crystal & space group & method & S$_{vib}$(50 K) [J/(mol K)] & S$_{vib}$(100 K) [J/(mol K)] & S$_{vib}$(200 K) [J/(mol K)] & S$_{vib}$(298 K) [J/(mol K)] & S$_{vib}$(600 K) [J/(mol K)] & S$_{vib}$(1000 K) [J/(mol K)] \\
\hline
SrGaO(BO3) & Pccn & r2SCAN & 11.9 & 39.9 & 92.4 & 135.8 & 231.7 & 312.9 \\
Ti$_{6}$Ga$_{2}$O & #225 & r2SCAN & 10.8 & 55.8 & 153.9 & 228.6 & 375.3 & 487.8 \\
Ba$_{3}$SrNb$_{2}$O$_{9}$ & #176 & r2SCAN & 51 & 138 & 288 & 402 & 636 & 820 \\
ordered AgIn$_{0.5}$Ga$_{0.5}$Se$_{2}$ & #82 & r2SCAN+rVV10 & 36.0 & 76.0 & 133.2 & 170.8 & 238.8 & 289.6 \\
La$_{2}$CuS$_{4}$ & #14 & r2SCAN & 31.5 & 86.8 & 176.4 & 238.7 & 355.6 & 443.8 \\
tantalum monoarsenide (TaAs) & #109 & r2SCAN & 4.2 & 17.8 & 43.2 & 61.0 & 94.6 & 119.8 \\
aluminum orthovanadate (AlVO$_{4}$) & #12 & r2SCAN & 1.8 & 12.6 & 48.0 & 83.4 & 166.8 & 237.6 \\
InSbS4 & Imma & r2SCAN & 19.2 & 57.0 & 127.8 & 180.0 & 279.6 & 355.2 \\